DFT-r2SCAN predicts that hexagonal GdH3 (space group P-3c1) has a distance to the convex hull of 0.0 meV atom⁻¹, an atomization energy per atom of 3.43 eV per atom and a volumetric mass density of 6.66 g/cm³. Experimentally, GdH3 (P-3c1) has a density of 6.57 g/cm³.

r2SCAN+rVV10 gives Al–Mg–O–N glass (34.2 at.% Al, 8.5 at.% Mg, 52.1 at.% O and 5.2 at.% N) (remark: a learned potential made the glass; this method failed its lab check; its conductivities tend to be low) a vibrational thermal conductivity at 100 K in the Allen–Feldman model of 0.589 W/m-K, a vibrational thermal conductivity at 150 K in the Allen–Feldman model of 0.926 W/m-K, a vibrational thermal conductivity at 200 K in the Allen–Feldman model of 1.18 W/m-K, a vibrational thermal conductivity at 250 K in the Allen–Feldman model of 1.36 W/m-K, a vibrational thermal conductivity at 400 K in the Allen–Feldman model of 1.66 W/m-K and a vibrational thermal conductivity at 500 K in the Allen–Feldman model of 1.75 W/m-K.

DFT-r2SCAN predicts that Cr3Ni (space group Pm-3n) has a colour parameter L* of 80, a CIELAB red-green coordinate a* of -1, a CIELAB yellow-blue coordinate b* of 0.00 and a chroma in the CIE L*a*b* colour space of 2.

MACE-MPA-0+D3(BJ) (machine-learned potential) gives Br3H3S3TiZr2 (space group Cm) (remark: without LO-TO splitting) a highest phonon wavenumber at q = 0 (without LO–TO splitting) of 1110 cm-1.

DFT-r2SCAN predicts that BaGaNiO (space group P4/nmm) has an atomic volume of 17.8 Å³ per atom.

DFT-PBEsol predicts that BaCaZn (space group P4/mmm) has a c33 of 29.48 GPa, a c44 of 13.24 GPa, a Drude plasma energy ħω_p averaged over directions of 3.730 eV, a bare in-plane plasma frequency ω_p,ab of 4.013 eV, an intraband plasma frequency ω_p (E ∥ c) of 3.087 eV and a ρ × λ (directional average) of 17.15 10⁻¹⁶ Ω m².

r2SCAN+U gives BiMnWO6 (space group Cc) (at 600 K) a κ_L of 1.4 W/m-K, a phonon thermal conductivity of the isotopically pure crystal of 1.4 W/m-K, a κ_lat (grain size 100 nm) of 1.3 W/m-K, a lattice thermal diffusivity α_L of 0.47 mm²/s, a heat capacity at constant volume (C_v) of 2.95 MJ/(m³ K) and a heat-capacity-weighted mean anharmonic linewidth relative to frequency (%) of 8.0.

r2SCAN+rVV10 gives Tl(0001) on La2SiO5(100) (X1 oxyorthosilicate structure) (remark: this method failed a lab check: a work of adhesion's change between two substrates) an interfacial cleavage energy of 0.610 J/m2, a work of adhesion (limited to the metal's work of cohesion) of 0.610 J/m2 and a contact angle of 72.4 °.

DFT-r2SCAN gives Bi3Hf4Sb5 (space group Fmm2) (remark: doubtful) an electronic density of states near the Fermi level (within about 0.4 eV) of 0.336 states/eV per atom.

DFT-r2SCAN predicts that Ga4PtRh3 (space group I4/mmm) has a reflectance at a wavelength of 450 nm of 46 %, a reflectance at a wavelength of 550 nm of 46 %, a reflectance at a wavelength of 633 nm of 44 % and a reflectance at a wavelength of 650 nm of 44 %.

DFT-r2SCAN gives MgPt5Ta4 (space group P4/mmm) an imaginary part of the dielectric constant due to interband transitions at 0.5 eV of 65, an imaginary part of the dielectric constant due to interband transitions at 0.75 eV of 38, an imaginary part of the dielectric constant due to interband transitions at 1 eV of 40, an imaginary part of the dielectric constant due to interband transitions at 1.25 eV of 37, an imaginary part of the dielectric constant due to interband transitions at 1.5 eV of 33 and an imaginary part of the dielectric constant due to interband transitions at 2 eV of 25.

r2SCAN with spin–orbit coupling gives Co3Mn (space group Pm-3m) a local orbital moment on Mn for spin quantisation along the a axis of 0.008 μ_B and a local orbital moment on Co for spin quantisation along the a axis of 0.080 μ_B.

r2SCAN with spin–orbit coupling gives conduction electrons in As2SSe2 (space group R3m) (remark: The undoped crystal's own electrons and holes change the coefficient by 10 μV/K or more up to 10¹⁹ per cm³ at 900 K, and the second set's often at heavier doping and lower temperature too. Those values hang on the gap, and on giving electrons and holes the same relaxation time. r2SCAN usually makes a gap too narrow. HSE06 gives these bands a gap of 0.97 eV) a Seebeck coefficient at 900 K and a carrier concentration of 1e+18 cm⁻³ of -209 uV/K, a Seebeck coefficient at 900 K and a carrier concentration of 1e+19 cm⁻³ of -420 uV/K, a Seebeck coefficient at 900 K and a carrier concentration of 1e+20 cm⁻³ of -272 uV/K and a Seebeck coefficient at 900 K and a carrier concentration of 1e+21 cm⁻³ of -142 uV/K.

DFT-r2SCAN gives AlPtRh2 (space group Cmmm) a reflectance at a wavelength of 450 nm of 58 %, a reflectance at a wavelength of 550 nm of 66 %, a reflectance at a wavelength of 633 nm of 69 % and a reflectance at a wavelength of 650 nm of 70 %.

DFT-r2SCAN predicts that copper incorporated on the sulfur sublattice (site 2 of 3) in S8V5 (space group C2/m) (1 in 16) has an a of 11.35 Å, a unit-cell parameter b of 6.918 Å, a c-axis length of 8.031 Å, an average bond length at the dopant site (3 nearest neighbors) of 2.655 Å and a relative change in mean atomic volume of 3.545 %.

DFT-r2SCAN gives ordered Sc0.5Ga0.5N (space group Pmn21) an atomic volume of 11.5 Å³ per atom.

a dielectric-dependent hybrid with spin–orbit coupling gives the β-In0.5Al0.5GaO3/β-Ga1.5In0.5O3 heterojunction, coherently strained to (001)-oriented β-Ga1.5In0.5O3 a CBM of β-Ga1.5In0.5O3 relative to β-In0.5Al0.5GaO3 of -0.273 eV, a calculated band gap E_g of β-In0.5Al0.5GaO3 of 4.549 eV and a calculated band gap E_g of β-Ga1.5In0.5O3 of 4.404 eV.

r2SCAN+rVV10 with HSE06 band edges predicts that InTaO4 (010) [P2/c] covered by Sr2Sn (100) [Pnma] has a VBM of Sr2Sn relative to InTaO4 of 4.36 eV and a CBM of Sr2Sn relative to InTaO4 of -0.47 eV.

DFT-r2SCAN gives Ag substituting for Au (3-fold site) in Y3Au4Si4 (space group Immm) (25% Ag) an electronic density of states near the Fermi level (within about 0.4 eV) of 0.353 states/eV per atom.

DFT-r2SCAN gives CaFNSr (space group R3m) (remark: without LO-TO splitting) a highest phonon wavenumber at q = 0 (without LO–TO splitting) of 488 cm-1.

r2SCAN with HSE06 band edges predicts that OsO2 on top of GaP (110) (remark: this method failed its lab check) has an electron barrier height of 1.10 eV and a hole barrier height of 1.14 eV.

DFT-r2SCAN gives MgCoPd6 (space group P4/mmm) a d ln M/d ln V of 0.36 and a bulk modulus (K) of 154 GPa.

DFT-r2SCAN gives AgAu4Ge3Sr2 (space group P-4m2) a real part ε_1 of the complex permittivity for 633 nm light of 0.21 and an imaginary part of the relative permittivity at 633 nm of 20.

DFT-r2SCAN predicts that B2CaO5Sr (space group Pbca) has a m_e* along c of 0.50 mₑ, an electron effective mass along a of 0.52 mₑ and an electron effective mass along the b axis of 0.60 mₑ.